Task: estimate the PET-OMat-S (machine-learned potential) result for Ga2AlN3 (Imm2, no. 44).
Answer: average volume per atom 11 Å3/atom

Task: estimate the r2SCAN+rVV10 result for RbAgScF6 (I-4m2, no. 119).
Answer: crystal density 3.87 g cm⁻³, energy above the lowest-energy combination of other phases 82 meV atom⁻¹ and atomisation energy per atom 4.51 eV atom⁻¹

Q: What does LDA give for AlB2-type magnesium diboride (at 10 GPa) (remark: without LO-TO splitting)?
A: The highest-frequency Γ mode without LO–TO splitting is 735 cm^-1.

Q: What does PBE0 give for Sc2InN3 (I4/mmm, no. 139) (+1.5% biaxial strain in the (001) plane)?
A: The calculated Eg (direct) is 2.364 eV.

Q: What does r²SCAN give for Mg2InN (P63/mmc)?
A: The electron-phonon resistivity at 300 K along the direction of highest conductivity is 29.70 μΩ cm, the ρ_max/ρ_min over crystal directions is 7.16, the electrical resistivity due to phonon scattering at 77 K, calculated with Ziman's formula and the r2SCAN functional is 9.09 μΩ cm, the temperature coefficient of the phonon-limited resistivity at 300 K in r2SCAN is 0.348 % per K, the r2SCAN Drude scattering time τ at 300 K is 4.9 fs and the plasma energy ħω_p (r2SCAN) is 4.88 eV.

Q: What does WC give for cubic perovskite cesium calcium fluoride (at 2 GPa)?
A: The average volume per atom is 18 Å3/atom.

Task: estimate the r²SCAN result for WMoIrPt (Pmm2, no. 25) (remark: without LO-TO splitting).
Answer: highest-frequency Γ mode without LO–TO splitting 208 cm^-1

Experiment gives NbN (δ, cubic, Fm-3m) a band gap of 0 eV (a metal, no gap).
Q: What does HSEsol give for niobium nitride (NbN) (I4_1md, no. 109)?
A: The calculated bandgap is 1.0 eV.